Computed values

| Crystal | Symmetry | System | Method | Result | measured |
|---|---|---|---|---|---|
| scheelite-type scandium orthovanadate | - | - | r2SCAN | mean Bader atomic volume of scandium 8.3 Å³; mean Bader atomic volume of vanadium 6.7 Å³; mean Bader atomic volume of oxygen 11.9 Å³ | - |
| SrAu5Ga2 | Immm | - | r2SCAN | DOS(E_F) (with SOC) 0.38 per eV per atom | - |
| Ru5Si3 | Pbam | - | r2SCAN | TCR at room temperature 0.37 % per K; resistivity ρ at T = 77 K 12 μΩ-cm; electrical resistivity ρ at room temperature of a 8 nm wire oriented along the most favourable of the three axes 55 μΩ-cm; current-weighted electron mean free path at room temperature 2.3 nm; Drude scattering time τ at room temperature 6.8 fs; Wiedemann–Franz estimate of κ_e at room temperature 9.7 W/mK | - |
| KBr·H2O | Pmma | - | r2SCAN+rVV10 | electric field gradient V_zz at Br -3.11 ×10²¹ V/m²; Br quadrupolar asymmetry parameter η_Q 0.12; Br quadrupolar coupling constant C_Q (absolute value) 23.2 MHz; maximum bromine nuclear quadrupole resonance (NQR) frequency 11.6 MHz | - |
| Ta3GeC2(10-11) surface | P6_3/mmc | - | r2SCAN | E_surf 1.9 J m⁻² | - |
| yttrium dodecaboride (YB12) | Fm-3m | (111) slab, outermost layer 3 B, subsurface Y | r2SCAN | workfunction 4.6 eV | YB12 (Fm-3m): work function 4.59 eV (298 K) |
| Ca2Ag3RuO6 | C2/m | - | r2SCAN | E_hull 0.0 meV per atom; cohesion energy 4.56 eV atom⁻¹; ρ_calc 5.58 g cm⁻³ | - |
| ordered Ge0.25Si0.75 | Cc | -3% axial strain in the [100] direction | PET-OMat-S (machine-learned potential) | strain energy per atom 6.367 meV per atom; uniaxial stress σ (positive in tension) -3.554 GPa | - |